Simulation summary

- Rb2Cu2PaTe4 (space group C2/m, monoclinic): r2SCAN+rVV10 me* (3° from [001]) 0.66 m0, electron effective mass along b 1.1 m0, effective mass of electrons at an angle of 3° to the normal of the (100) plane 7.0 m0
- KMgCl3·6H2O (space group C2/c, monoclinic): DFT-r2SCAN electron effective mass along b 0.48 m0, electron effective mass perpendicular to that direction 0.49 m0